DFT results

We ran r²SCAN+rVV10 on SrCaBi6 (space group Fm-3m) and found that its conventional cell volume is 987.8 Å³ and its number of atoms in the cell is 32. We ran r2SCAN on Cs8Zn3BeTi4O16 (space group Pm) and found that its conventional cell volume is 625.9 Å³ and its number of formula units Z is 1. We ran MACE-MPA-0 (machine-learned potential) on NiCu2Al intermetallic (space group P3m1) and found that its volume of the conventional unit cell (Z = 1) is 49.33 Å³. When the sodium magnesium uranium chloride NaMgUCl6 (space group P-31c) is calculated with r²SCAN+U, the cell volume V (Z = 2) is 486.2 Å³. When delta-AuSn (space group P63/mmc) is calculated with HSE06+D3, the unit-cell volume is 87.72 Å³ and the number of formula units Z is 2. When potassium hexachlorotantalate(V) (space group C2/m) is calculated with r²SCAN+rVV10, the conventional cell volume is 920.6 Å³, the number of formula units Z is 4 and the volume per atom is 28.77 Å³. When the scandium gallium aluminum nitride ScGa3Al4N8 (space group Cm) is calculated with r2SCAN, the cell volume (32 atoms) is 360.5 Å³ and the volume per atom is 11.27 Å³. When TaNbCo6 (space group P4/mmm) is calculated with PET-OMAD-S (machine-learned potential), the unit-cell volume is 92.42 Å³ and the number of formula units Z is 1.